We ran PBEsol on WLaO4 in Cmmm and found that its unit cell volume (12 atoms) is 171.3 Å³ and its volume per atom is 14.27 Å³.

We ran PBE on AgBiP2Se6 in R-3 and found that its unit cell volume (hexagonal axes) is 1783 Å³, its number of atoms in the cell is 60 and its volume per atom is 29.71 Å³.

We ran PET-OMat-S (machine-learned potential) on Zn5MgSe2Te4 in P3m1 and found that its unit cell volume (Z = 1) is 340.0 Å³.

We ran r2SCAN+D3(BJ) on InSe in F-43m and found that its unit cell volume is 271.7 Å³ and its number of atoms in the cell is 8.

When RuTaGe in Pnma is calculated with PBEsol, the unit cell volume (Z = 4) is 181.4 Å³.

We ran optB86b-vdW on arsenopyrite-type RuSbTe and found that its unit cell volume (12 atoms) is 267.7 Å³.

We ran PET-MAD-S 1.6 (machine-learned potential) on GaNa2I3 in Immm and found that its unit cell volume (Z = 2) is 408.7 Å³.

When RuMn2V3 in P4/mmm is calculated with r2SCAN, the unit cell volume (6 atoms) is 80.22 Å³.